Computed values

Compound & Functional & Remark & Result \\
\hline
P6₃/mmc Ti(0001)/Pnma YScO₃(100) & r2SCAN+rVV10 & this method failed a lab check: work of separation & ideal work of separation 2.42 J m-2 \\
Pm3̄m KMgF₃(100)/P4/nmm Ba₂OTe(001) & r2SCAN+rVV10 & - & ideal work of separation 0.378 J m-2; closest atomic contact across the interface 2.86 Å; interface dipole -0.205 eV \\
P213 RuSi(110) on F-43m GaP(110) & r2SCAN+rVV10 & - & ideal work of separation 1.89 J m-2; closest atomic contact across the interface 2.29 Å; interface dipole 0.75 eV \\
Fm3̄m NbC(100)/Pnma BiCuS₂(001) & r2SCAN+rVV10 & this method failed a lab check: work of separation & ideal work of separation 1.12 J m-2 \\
Fm3̄m Cu(100)/Fm3̄m MgS(100) & r2SCAN+rVV10 & this method failed a lab check: work of separation & ideal work of separation 0.973 J m-2 \\
In(101) on In2O3(11−20) (corundum structure) & r2SCAN+rVV10 & this method failed a lab check: a work of adhesion's change between two substrates & ideal work of separation 1.14 J m-2; metal–substrate work of adhesion W_a (not exceeding 2σ_metal) 1.03 J m-2; Young–Dupré contact angle 0 deg \\
Tl(0001) on In2O3(0001) (corundum structure) & r2SCAN+rVV10 & this method failed a lab check: a work of adhesion's change between two substrates & ideal work of separation 0.95 J m-2; metal–substrate work of adhesion W_a (not exceeding 2σ_metal) 0.94 J m-2 \\
P3̄m1 MgCl₂(0001)/Pnnm RuSb₂(110) & r2SCAN+rVV10 & - & ideal work of separation 0.208 J m-2; closest atomic contact across the interface 3.57 Å; interface dipole -0.145 eV \\
P63/mmc C(0001) on P-62m TaN(11-20) & r2SCAN+rVV10 & - & ideal work of separation 0.46 J m-2 \\
In(101) on a B-terminated Mo₂B(001) substrate & r2SCAN+rVV10 & - & ideal work of separation 1.96 J m-2; metal–substrate work of adhesion W_a (not exceeding 2σ_metal) 1.03 J m-2; Young–Dupré contact angle 0 deg; metal–substrate distance 1.89 Å \\
Sc(0001) on CaO(110) (rock salt structure) & r2SCAN+rVV10 & this method failed a lab check: a work of adhesion's change between two substrates & ideal work of separation 1.88 J m-2; metal–substrate work of adhesion W_a (not exceeding 2σ_metal) 1.88 J m-2; Young–Dupré contact angle 75 deg \\
P-6m2 WC(10-11) on Pm-3m TiTc(111) & r2SCAN+rVV10 & - & ideal work of separation 5.48 J m-2; closest atomic contact across the interface 2.06 Å; interfacial contact potential -0.109 eV \\
Ama2 Sr₂GeSe₄(010)/Cmcm Ta₃N₅(001) & r2SCAN+rVV10 & - & ideal work of separation 0.86 J m-2; closest atomic contact across the interface 2.53 Å; interface dipole -0.60 eV \\
I4/mmm VNi3(101) on P63/mmc Zr(0001) & r2SCAN+rVV10 & - & ideal work of separation 5.02 J m-2; closest atomic contact across the interface 2.33 Å; interfacial contact potential 0.28 eV \\
P6₃/mcm Hf₅Al₃N(101̄0)/P4/mmm Sr₂Nb₅O₉(001) & r2SCAN+rVV10 & - & ideal work of separation 1.71 J m-2; closest atomic contact across the interface 1.90 Å; interfacial contact potential 1.75 eV \\
Fd3̄m La₂Hf₂O₇(110)/F4̄3m ScNiSb(110) & r2SCAN+rVV10 & - & ideal work of separation 0.95 J m-2; closest atomic contact across the interface 2.00 Å; interface dipole -1.32 eV \\
Fm-3m SnF3(100) on Fm-3m KCl(100) & r2SCAN+rVV10 & - & ideal work of separation 0.262 J m-2; closest atomic contact across the interface 2.53 Å; interface dipole 1.25 eV \\
I4/mmm Sr₂ZnN₂(001)/P6₃22 BaAl₂O₄(0001) & r2SCAN+rVV10 & - & ideal work of separation 1.73 J m-2; closest atomic contact across the interface 1.88 Å; interface dipole -2.20 eV \\
P4mm BaTiO₃(100)/Pmna PdP₂O₆(210) & r2SCAN+rVV10 & - & ideal work of separation 0.76 J m-2; closest atomic contact across the interface 2.74 Å; interface dipole -3.68 eV \\
I4/mcm CuAl₂(110)/Pnma TiSi(001), fit 3 & r2SCAN+rVV10 & - & ideal work of separation 2.28 J m-2; closest atomic contact across the interface 2.44 Å; interfacial contact potential 0.543 eV \\
Pm-3m K3AuO(110) on P-4m2 AlInAs2(100) [zincblende (110)] & r2SCAN+rVV10 & - & ideal work of separation 0.317 J m-2; closest atomic contact across the interface 3.27 Å; interface dipole -2.54 eV \\
C2/m Zn₂V₂O₇(110)/P3̄m1 BaMg₂Sb₂(0001) & r2SCAN+rVV10 & - & ideal work of separation 0.92 J m-2; closest atomic contact across the interface 2.00 Å; interface dipole 1.30 eV \\
Rh(001) on an YTaO₄(1̄11) substrate & r2SCAN+rVV10 & this method failed a lab check: a work of adhesion's change between two substrates & ideal work of separation 1.24 J m-2; metal–substrate work of adhesion W_a (not exceeding 2σ_metal) 1.24 J m-2; Young–Dupré contact angle 127 deg \\
P6₃/mmc Hf(0001)/P4/mbm Mo₃B₂(110) & r2SCAN+rVV10 & - & ideal work of separation 6.13 J m-2; closest atomic contact across the interface 2.46 Å; interfacial contact potential -0.492 eV \\